First-principles data

| Crystal | Symmetry | Method | Remark | Result |
|---|---|---|---|---|
| Al2S3 (aluminum sulfide) | R3m, No. 160 | r2SCAN+rVV10 | - | volume of the conventional unit cell (hexagonal axes, Z = 3) 292.7 Å³ |
| intermetallic La3Ni4In2 | C2/m, No. 12 | PBEsol | - | cell volume 371.9 Å³; number of formula units Z 2 |
| Al2GaN3 (aluminum gallium nitride) | Cm, No. 8 | PET-OMAD-S (machine-learned potential) | - | unit-cell volume 258.5 Å³; number of atoms in the cell 24 |
| intermetallic Fe9Al8In4 | P1, No. 1 | SevenNet-l3i5 (machine-learned potential) | - | unit cell volume (Z = 1) 314.6 Å³ |
| NiCoY2B2N2 | P-4m2, No. 115 | PBEsol | - | conventional cell volume (8 atoms) 88.30 Å³; volume per atom 11.04 Å³ |
| Ta | Fm-3m, No. 225 | PBEsol | - | volume of the unit cell (4 atoms) 72.86 Å³ |
| InAlS3 (indium aluminum sulfide) | Cmc2_1, No. 36 | LDA | - | volume of the unit cell (Z = 4) 425.5 Å³ |
| Ne | Im-3m, No. 229 | rVV10 | doubtful: two programs disagree under rVV10 | cell volume V 36.45 Å³; number of atoms in the cell 2 |
| BiSbSe3 | Cm, No. 8 | MACE-MPA-0 (machine-learned potential) | - | unit-cell volume 1274 Å³; number of atoms in the cell 40 |
| PbS (lead sulfide) | P6_3mc, No. 186 | revPBE | - | unit cell volume (4 atoms) 117.4 Å³; volume per atom 29.34 Å³ |
| SnPbHf2O6 (tin lead hafnium oxide) | Amm2, No. 38 | SevenNet-0 (machine-learned potential) | - | volume of the conventional unit cell (Z = 2) 287.1 Å³; volume per atom 14.36 Å³ |
| intermetallic IrCu2Al3 | Fmm2, No. 42 | PBE | - | unit cell volume (24 atoms) 344.3 Å³; volume per atom 14.35 Å³ |
| Ca5In4Ge (calcium indium germanide) | P4/mmm, No. 123 | r2SCAN | - | conventional cell volume (10 atoms) 273.3 Å³ |
| LaSr2GeN | Pnma, No. 62 | r2SCAN | - | unit-cell volume 526.0 Å³; number of formula units Z 4 |
| Mg2U2N5 (magnesium uranium nitride) | Cmmm, No. 65 | PBE | - | unit cell volume 277.0 Å³; number of formula units Z 2; volume per atom 15.39 Å³ |
| LaIrRhO6 | P312 | SOGGA | not the ground state | conventional cell volume (Z = 1) 118.8 Å³; volume per atom 13.20 Å³ |
| Sc2CrPd9 | P4/mmm | PET-OMat-S (machine-learned potential) | - | cell volume (12 atoms) 188.0 Å³ |
| intermetallic Cr9Ru4 | R-3m, No. 166 | r2SCAN | - | unit cell volume (hexagonal axes, Z = 3) 487.9 Å³ |
| LaAlSi (lanthanum aluminum silicide) | I4_1md, No. 109 | PET-MAD-S 1.6 (machine-learned potential) | - | volume of the conventional unit cell (12 atoms) 277.1 Å³ |
| BiMnPbO5 (bismuth manganese lead oxide) | C2/m, No. 12 | PBE+U | - | unit cell volume (Z = 4) 497.9 Å³ |
| intermetallic Pt3Au | Pm-3m, No. 221 | MACE-MPA-0 (machine-learned potential) | - | conventional cell volume (Z = 1) 64.48 Å³ |
| Mg2ScTa | Pmm2 | PET-OMat-S (machine-learned potential) | - | volume of the unit cell 83.39 Å³; number of formula units Z 1 |
| intermetallic Sc3Co2RhPt6 | C2/m, No. 12 | SOGGA11 | - | unit cell volume 369.3 Å³; number of atoms in the cell 24 |
| intermetallic Y3Au4Al4 | Immm, No. 71 | r2SCAN | - | volume of the unit cell (22 atoms) 440.4 Å³ |
| CaSn2S3 | P-3m1 | r2SCAN | - | volume of the conventional unit cell 146.8 Å³; number of formula units Z 1 |
| intermetallic Sc3Zn4Sn2 | P-62m, No. 189 | PBEsol | - | cell volume V 166.5 Å³; number of formula units Z 1; volume per atom 18.50 Å³ |
| NbAs | P4/nmm | WC | - | conventional cell volume 67.66 Å³; number of formula units Z 2 |
| gamma′-AlCo3 | - | PBEsol | - | volume of the conventional unit cell (4 atoms) 43.96 Å³ |
| BaSr2O3 (barium strontium oxide) | P-3m1, No. 164 | PBEsol | - | unit cell volume (Z = 1) 109.3 Å³ |
| CuMnBr4 (copper manganese bromide) | I-4, No. 82 | r2SCAN+U+rVV10 | - | volume of the unit cell 346.7 Å³; number of atoms in the cell 12 |
| MoReIrGe | F-43m | rev-vdW-DF2 | - | cell volume 239.7 Å³; number of atoms in the cell 16; volume per atom 14.98 Å³ |
| BaCaSi | Pnma | LAK | - | volume of the unit cell (12 atoms) 399.8 Å³; volume per atom 33.32 Å³ |